DFT results

| Compound | Symmetry | Functional | Remark | Result |
|---|---|---|---|---|
| potassium auride oxide (K$_3$AuO) | Pm$\bar{3}$m, cubic | r2SCAN+SOC | The undoped crystal's own electrons and holes change the coefficient by 10 μV/K or more up to 10¹⁹ per cm³ at 600 K and up to 10²⁰ at 900 K, and the second set's often at heavier doping and lower temperature too. Those values, of which some even have their sign reversed, hang on the gap, and on giving electrons and holes the same relaxation time. r2SCAN usually makes a gap too narrow. HSE06 gives these bands a gap of 1.39 eV | intrinsic thermopower at 600 K -364 uV/K; intrinsic thermopower at 900 K -248 uV/K |
| In2SnTe | I-42d | HSE06+SOC | - | intrinsic thermopower at 300 K -256 uV/K; intrinsic thermopower at 600 K -140 uV/K; intrinsic thermopower at 900 K -109 uV/K |